Within r2SCANh, triclinic Cu2O7Ti3 in P-1, triclinic is found to have a cell volume of 293.0 Å³ and a number of formula units Z of 2.
Cr3Si-type HgZr3 was studied in r²SCAN, where its cell volume equals 174.2 Å³, its number of atoms in the cell equals 8 and its volume per atom equals 21.77 Å³.
Within r²SCAN, hexagonal InPb3Zr5 in P63/mcm, hexagonal is found to have a cell volume (Z = 2) of 412.9 Å³.
Ga4P3Sb in Amm2 was studied in DFT-LDA, where its cell volume equals 348.9 Å³ and its number of formula units Z equals 2.